crystal	space group	case	method	remark	result	measured
Zr3Fe	No. 12	double counting: fixed, kelvin: 600	PBEsol+DMFT at 600 K with a fixed double counting	-	minimum of the magnetic-ion character at the VBM and at the CBM (DMFT, 0 if gapless or if the gap is set by a wide band) 0.0 %	-
BiSbSe3	No. 160	nanosheet, layer count 1	PET-OMat-S+D3(BJ) (machine-learned potential)	-	energy of cleavage 0.37 J/m^2	-
I2O5	No. 43	-	r2SCAN+D4	-	mass density 4.90 g cm⁻³; decomposition energy ΔEd (compound minus competing phases) 19 meV atom⁻¹	I2O5 (P21/c): density = 4.98 g/cm³ (298 K)
RbAuCl3	No. 139	gap: HSE06, wavelength: 589, thickness: 500	an independent-particle absorption spectrum (r2SCAN+rVV10, shifted to HSE06's gap)	-	theoretical absorption onset relative to the band gap 0.06 eV; spread of the absorption onset energy E_onset between polarisations 0.81 eV; linear absorption coefficient at a wavelength of 589 nm 46.06 per μm; theoretical maximum solar cell efficiency for a film 500 nm thick 22.1 %; birefringence (λ = 589 nm) 0.669	-
cubic ZrC	-	shear strain of +1.12% between the [110] and [001] directions	PET-OMAD-S (machine-learned potential)	-	energy difference ΔE with respect to the unstrained lattice 0.515 meV atom⁻¹; shear stress τ 1.199 GPa	-
Sr2CuAuAs2	No. 59	-	HSE	-	theoretical Eg^dir 0.26 eV	-
CuGaSi2N4	I-4	-	r2SCANh	-	E_form -0.85 eV per atom	-
GaAl2N3	No. 8	Cm-type order, 44% pairs of dissimilar atoms	PET-OMat-S (machine-learned potential)	-	cell volume per atom 11.0 A^3/atom	-
TlHCO2	No. 63	-	r²SCAN	-	E_form -0.93 eV per atom	-
Mo2CSi	Pmm2	-	GGA-PBE	-	theoretical energy band gap 0.00 eV	-
RuRhPt	I4mm	-	r²SCAN	-	mass density 15.60 g cm⁻³; cohesive energy (E_coh) 5.84 eV per atom; DOS at EF 0.86 per eV per atom	-
LiYNiSn	No. 216	-	r2SCAN+rVV10	-	electron band mass 0.78 m₀	-
SrGa2I4	No. 139	-	r2SCAN+rVV10	-	pressure coefficient of the mean refractive index 113.70 10⁻³ per GPa; maximum stress-optic coefficient 148.4 per TPa; maximum acousto-optical figure of merit n⁶p²/(ρv³) for longitudinal sound waves 606.3 10⁻¹⁵ s³/kg; maximum n⁷p²/(ρv) for Brillouin scattering 7552.4 10⁻⁹ m² s/kg	-
YAl2SbS6	No. 6	-	r2SCAN+rVV10	-	mass density 3.10 g cm⁻³; decomposition energy ΔEd (compound minus competing phases) 80 meV atom⁻¹; cohesive energy (E_coh) 4.56 eV per atom	-
Ru(SeO3)2	No. 2	-	r²SCAN	the magnetic order is undecided	maximum local magnetic moment 1.10 Bohr magnetons; Js 0.00 T; energy gain of the FM state over the most stable alternative spin configuration -1.1 meV per magnetic atom	-
YPaBr8	I-4	-	r2SCAN+rVV10	-	cell volume per atom 29.1 A^3/atom	-